{"compound": "Ba₂CaBiO₆", "space_group": "#225", "method": "DFT-r2SCAN", "volume per atom [Å3/atom]": 16.2}
{"compound": "AgAuCl₂F₂", "space_group": "#14", "method": "optB86b-vdW", "volume per atom [Å3/atom]": 19.9}